DFT results

LiPt2Cd5 [R-3m] was studied in r²SCAN, where its total spin moment per formula unit equals 0.00 μB.
Within PBEsol, Fe₁₂Co₉Ge₂C₆ [Fm-3m] is found to have a total spin moment per formula unit of 9.85 μB.
Within PBEsol+SOC, Pr₂Pt₂In [P4/mbm] (remark: other calculations of this phase find no net moment) is found to have a total spin moment per formula unit of 4.00 μB.
Within PBEsol, CaIrO₃ [Cmcm] (remark: doubtful) is found to have a total spin moment per formula unit of 0.42 μB.
Within AM05, CoMgTi4O8 [F-43m] (remark: another spin order may be lower) is found to have a total spin moment per formula unit of 1.12 μB.
In₂AlP₃ [Cmc2₁] was studied in HSEsol, where its total spin moment per formula unit equals 0.00 μB.
Within r2SCAN+rVV10, Rb₂Ce₂VSe₆ [C2/m] is found to have a total spin moment per formula unit of 3.00 μB.
Li₂Pd₅P₃ [Cmc2₁] was studied in r²SCAN, where its total spin moment per formula unit equals 0.00 μB.
Within PBE, V4AgAl11 [P4mm] is found to have a total spin moment per formula unit of 0.00 μB.
Within r2SCAN0, BaCoF4 [Cmc21] (remark: in its own antiferromagnetic order) is found to have a total spin moment per formula unit of 0.00 μB.
Within r²SCAN, Rh₃Pt₂Ni [P3m1] (remark: not the ground state) is found to have a total spin moment per formula unit of 4.68 μB.
Y4Cu2AuSb8 [I-42m] was studied in r2SCAN+rVV10, where its total spin moment per formula unit equals 0.00 μB.
Within rVV10, PdV₂Te₆ [C2/m] (remark: other calculations of this phase find no net moment) is found to have a total spin moment per formula unit of 2.41 μB.
LaCu₅Ga₇ [Imm2] was studied in r²SCAN, where its total spin moment per formula unit equals 0.00 μB.
Pb₂TiMnO₆ [P4/mmm] was studied in PBEsol (remark: another spin order may be lower), where its total spin moment per formula unit equals 3.00 μB.
Within r²SCAN, CaAl₁₂ [I4/mmm] is found to have a total spin moment per formula unit of 0.00 μB.
Within PBE, Co₇Pt [P-6m2] is found to have a total spin moment per formula unit of 11.97 μB.
Within r²SCAN, Sr₇Ir₄O₁₉ [P-1] is found to have a total spin moment per formula unit of 0.00 μB.
Ti₂MoPt [Fm-3m] was studied in r²SCAN, where its total spin moment per formula unit equals 0.00 μB.
Within r²SCAN, CdBe₁₅S₁₆ [I-43m] is found to have a total spin moment per formula unit of 0.00 μB.
Ag2BeGeS4 [I-4] was studied in HSE06, where its total spin moment per formula unit equals 0.00 μB.
Within r²SCAN, SrSc₃(BO₃)₄ [R32] is found to have a total spin moment per formula unit of 1.0 μB.
Within r2SCAN+rVV10, Sr₂TlN [Cmcm] is found to have a total spin moment per formula unit of 0.00 μB.
Within r²SCAN, Mn₃Fe₂Se₆ [P-3m1] is found to have a total spin moment per formula unit of 0.00 μB.
La₃InTe₆ [P2₁/m] was studied in r2SCAN+rVV10, where its total spin moment per formula unit equals 0.00 μB.
Within r²SCAN, Y₃Ge [P4₂/n] is found to have a total spin moment per formula unit of 0.00 μB.
La₂NiZnI [P-6m2] was studied in r2SCAN+rVV10, where its total spin moment per formula unit equals 0.00 μB.
Within HSE06, NaNdFeWO₆ [P2₁] (remark: 4f moments left out) is found to have a total spin moment per formula unit of 0.00 μB.
Ce₄GeTe₃ [I4/mmm] was studied in r2SCAN+rVV10, where its total spin moment per formula unit equals 0.25 μB.
Ni4MnO5 [R-3m] was studied in r2SCAN+U, where its total spin moment per formula unit equals 0.00 μB.
spinel MnCr₂S₄ [Fd-3m] was studied in r²SCAN, where its total spin moment per formula unit equals 6.00 μB.
orthorhombic La₂CuO₄ was studied in r²SCAN, where its total spin moment per formula unit equals 0.00 μB.